Li<sub>2</sub>Ba<sub>3</sub>Zr(PO<sub>4</sub>)<sub>4</sub> in P-1, no. 2
functional: r2SCAN meta-GGA
cell volume (Z = 1): 378.6 Å³
volume per atom: 14.56 Å³

Cu<sub>4</sub>VO<sub>4</sub> in Immm, no. 71
functional: r²SCAN+U
unit cell volume: 210.8 Å³
number of formula units Z: 2

C<sub>8</sub>H<sub>12</sub>N<sub>4</sub> in P-1, no. 2
functional: HSE06+D3(BJ)
unit-cell volume: 229.0 Å³
number of formula units Z: 1

monoclinic hafnia in P2<sub>1</sub>/c, no. 14
functional: PET-MAD-S 1.6 (machine-learned potential)
volume of the conventional unit cell: 138.9 Å³
number of atoms in the cell: 12

LaIrSn<sub>3</sub> in I4mm, no. 107
functional: PET-OMAD-S (machine-learned potential)
cell volume V (10 atoms): 245.7 Å³
volume per atom: 24.57 Å³

β-Al2TiO5 in Cmcm
functional: MACE-MPA-0 (machine-learned potential)
unit cell volume (32 atoms): 335.6 Å³

body-centered cubic lithium metal
functional: DFT (PBEsol)
unit cell volume: 40.47 Å³
number of atoms in the cell: 2

MnNiTe<sub>2</sub> in P-3m1, no. 164
functional: DFT (PBEsol)
cell volume: 76.25 Å³
number of formula units Z: 1
volume per atom: 19.06 Å³

Al3N2As in Cmc21
functional: TM
unit-cell volume (Z = 4): 319.9 Å³
volume per atom: 13.33 Å³

AlB2-type titanium diboride
functional: r2SCAN meta-GGA
conventional cell volume: 25.53 Å³
number of formula units Z: 1

Ta<sub>5</sub>Ni in C2/m, no. 12
functional: DFT (PBEsol)
volume of the unit cell (12 atoms): 198.7 Å³

HfP2S6 in Fdd2
functional: r2SCAN meta-GGA
conventional cell volume: 1992 Å³
number of formula units Z: 8

SrGa<sub>2</sub>TiO<sub>6</sub> in R32, no. 155
functional: DFT (PBEsol)
unit cell volume (hexagonal axes, 30 atoms): 326.7 Å³
volume per atom: 10.89 Å³

Sr2Zn4Ge3Bi in P-4m2
functional: r2SCAN meta-GGA
unit cell volume (10 atoms): 220.5 Å³
volume per atom: 22.05 Å³

magnesium phosphide in P-3m1, no. 164
functional: DFT (PBEsol)
volume of the unit cell (Z = 1): 96.04 Å³

Mg2ZnO3 in C2/m
functional: rigid-ion Morse (force field)
volume of the conventional unit cell (24 atoms): 224.8 Å³
volume per atom: 9.367 Å³

Zr<sub>2</sub>Ag in I4/mmm, no. 139
functional: MACE-MPA-0 (machine-learned potential)
unit cell volume: 128.9 Å³
number of formula units Z: 2
volume per atom: 21.49 Å³

Y<sub>6</sub>SiTe<sub>3</sub>S<sub>2</sub> in C2/m, no. 12
functional: r2SCAN meta-GGA
unit cell volume (24 atoms): 620.5 Å³

NiAs-type PtSn
functional: r2SCAN meta-GGA
volume of the conventional unit cell (4 atoms): 81.41 Å³

NbMoSSe<sub>3</sub> in P3m1, no. 156
functional: rev-vdW-DF2
cell volume V: 247.6 Å³
number of formula units Z: 2

La<sub>2</sub>MgO<sub>2</sub> in I4/mmm, no. 139
functional: DFT-LDA
cell volume (Z = 2): 226.9 Å³

BaIn<sub>2</sub>O<sub>4</sub> in Fd-3m, no. 227
functional: DFT (PBEsol)
unit cell volume (56 atoms): 895.3 Å³
volume per atom: 15.99 Å³

Ga<sub>2</sub>PAs in P-4m2, no. 115
functional: r²SCAN+D4
cell volume: 169.7 Å³
number of formula units Z: 2

TlErTe<sub>2</sub> in R-3m, no. 166
functional: r²SCAN+rVV10
unit cell volume (hexagonal axes, 12 atoms): 401.2 Å³
volume per atom: 33.43 Å³